{"compound": "Na3AsS3", "space_group": "P213", "method": "r²SCAN", "cell volume [Å³]": 621.3, "number of atoms in the cell": 28, "volume per atom [Å³]": 22.19}
{"compound": "ZrTiTa2Ge2", "space_group": "Cmcm", "method": "PBEsol", "cell volume [Å³]": 420.1, "number of formula units Z": 4}
{"compound": "HfZrNbSb", "space_group": "I4/mmm", "method": "HISS", "cell volume [Å³]": 330.7, "number of formula units Z": 4, "volume per atom [Å³]": 20.67}
{"compound": "Li4BeO3", "space_group": "C2221", "method": "PBE", "cell volume (32 atoms) [Å³]": 254.4}
{"compound": "MgHfNi4", "space_group": "F-43m", "method": "vdW-DF-C09", "cell volume [Å³]": 307.5, "number of atoms in the cell": 24, "volume per atom [Å³]": 12.81}
{"compound": "NbMo3Pd8", "space_group": "C2/m", "method": "mBEEF", "cell volume (24 atoms) [Å³]": 353.3}
{"compound": "WRh6Sn", "space_group": "P4/mmm", "method": "PET-OMat-S (machine-learned potential)", "cell volume (8 atoms) [Å³]": 119.5}
{"compound": "In6As2PSb3", "space_group": "P31m", "method": "RPBE+D3", "cell volume (12 atoms) [Å³]": 385.0, "volume per atom [Å³]": 32.08}
{"compound": "CsW2O6", "space_group": "Cmmm", "method": "r²SCAN", "cell volume (18 atoms) [Å³]": 274.0}
{"compound": "fcc elemental lithium", "method": "revPBE", "cell volume [Å³]": 82.64, "number of atoms in the cell": 4, "volume per atom [Å³]": 20.66}
{"compound": "Ra2ZnSeO6", "space_group": "Fm-3m", "method": "PET-MAD-S 1.6 (machine-learned potential)", "cell volume (40 atoms) [Å³]": 523.4}
{"compound": "Nd3FeGaSe7", "space_group": "P63", "method": "r²SCAN", "cell volume [Å³]": 599.5, "number of atoms in the cell": 24, "volume per atom [Å³]": 24.98}
{"compound": "Zr2CrB2", "space_group": "P4/mbm", "method": "PBE", "remark": "not the ground state", "cell volume [Å³]": 131.4, "number of atoms in the cell": 10}
{"compound": "Al2PAs", "space_group": "R3m", "method": "PBE+D3", "cell volume (hexagonal axes) [Å³]": 523.0, "number of formula units Z": 6}
{"compound": "Ba2PbPuO6", "space_group": "Fm-3m", "method": "r2SCAN+U", "cell volume (40 atoms) [Å³]": 659.6, "volume per atom [Å³]": 16.49}
{"compound": "Ti2W2CoCu3", "space_group": "I4mm", "method": "MACE-MPA-0 (machine-learned potential)", "cell volume [Å³]": 223.2, "number of formula units Z": 2}
{"compound": "HgSnSTe", "space_group": "R3m", "method": "SevenNet-l3i5 (machine-learned potential)", "cell volume (hexagonal axes) [Å³]": 650.3, "number of atoms in the cell": 24}
{"compound": "AuGa2", "space_group": "Fm-3m", "method": "BLYP", "cell volume [Å³]": 265.6, "number of formula units Z": 4}
{"compound": "ZrNb2ReS8", "space_group": "P3m1", "method": "r2SCAN+D3(BJ)", "remark": "doubtful", "cell volume (12 atoms) [Å³]": 237.7, "volume per atom [Å³]": 19.81}
{"compound": "FeB3N4", "space_group": "P-6m2", "method": "PBE+D3(BJ)", "cell volume [Å³]": 81.24, "number of atoms in the cell": 8, "volume per atom [Å³]": 10.16}
{"compound": "La4O4BrClI2", "space_group": "I4mm", "method": "HISS+SOC", "cell volume [Å³]": 585.5, "number of formula units Z": 2}
{"compound": "MgTaReZn", "space_group": "F-43m", "method": "PBEsol", "cell volume (Z = 4) [Å³]": 250.9}
{"compound": "Ni6Sn2BiSb", "space_group": "Pmm2", "method": "PBEsol", "cell volume (Z = 1) [Å³]": 155.0}
{"compound": "Ca2Pd4Ga3", "space_group": "Cmce", "method": "r²SCAN", "cell volume [Å³]": 645.1, "number of formula units Z": 4}
{"compound": "LaBiAl2O6", "space_group": "R32", "method": "PBE", "cell volume (hexagonal axes, 30 atoms) [Å³]": 332.6}
{"compound": "ZrNb5C6", "space_group": "P4/mmm", "method": "PBEsol", "cell volume (12 atoms) [Å³]": 135.2, "volume per atom [Å³]": 11.27}
{"compound": "Cu2Ga2Se3S", "space_group": "C2", "method": "HSE06", "cell volume (16 atoms) [Å³]": 341.0, "volume per atom [Å³]": 21.31}
{"compound": "Nb5Al2C3", "space_group": "R-3m", "method": "optB88-vdW", "cell volume (hexagonal axes, Z = 3) [Å³]": 420.3, "volume per atom [Å³]": 14.01}
{"compound": "Mo2CuNiAl8", "space_group": "P4/mmm", "method": "PBEsol", "cell volume [Å³]": 205.9, "number of formula units Z": 1, "volume per atom [Å³]": 17.16}
{"compound": "CuGaI4", "space_group": "C2", "method": "PBEsol", "cell volume (Z = 2) [Å³]": 425.6}
{"compound": "CsMnS3", "space_group": "P-1", "method": "r2SCAN+rVV10", "cell volume [Å³]": 271.1, "number of atoms in the cell": 10, "volume per atom [Å³]": 27.11}
{"compound": "Mn2Fe5Co", "space_group": "P4mm", "method": "MACE-MPA-0 (machine-learned potential)", "cell volume (8 atoms) [Å³]": 92.68, "volume per atom [Å³]": 11.58}